{"compound": "Y5Sc4In4", "space_group": "I4/m", "method": "r²SCAN", "electrons outside the atoms per formula unit": 0.67}